1. Ga$_{3}$AlAs$_{4}$ (space group P$\bar{4}$m2, No. 115): DFT-PBEsol cell volume V 181.6 Å³, number of formula units Z 1
2. SrHN (space group I4mm): DFT-PBEsol cell volume V (6 atoms) 83.63 Å³